DFT results

Within r2SCAN, NaSrPbNbO6 in F-43m is found to have a conventional cell volume (Z = 4) of 549.3 Å³.
Li2CuAs in Fm-3m, cubic was studied in SevenNet-0 (machine-learned potential), where its unit cell volume equals 221.2 Å³ and its number of formula units Z equals 4.
Within r²SCAN+rVV10, La2SbS in R-3m, rhombohedral is found to have a unit cell volume (hexagonal axes) of 358.1 Å³ and a number of atoms in the cell of 12.
smithite (AgAsS2) in C2/c was studied in r2SCAN, where its conventional cell volume (96 atoms) equals 2060 Å³.
Within TM, TiZnGa2 in P4/mmm, tetragonal is found to have a conventional cell volume (Z = 1) of 58.25 Å³.
NiAs-type PtSn in P63/mmc, hexagonal was studied in PBEsol, where its unit-cell volume equals 80.12 Å³ and its number of atoms in the cell equals 4.
Within PBEsol, Ga2Al2N3Sb in Pm, monoclinic is found to have a unit-cell volume of 114.9 Å³, a number of atoms in the cell of 8 and a volume per atom of 14.37 Å³.
Y2Re4SiGeC2 in Amm2 was studied in PBEsol, where its unit-cell volume (20 atoms) equals 312.1 Å³.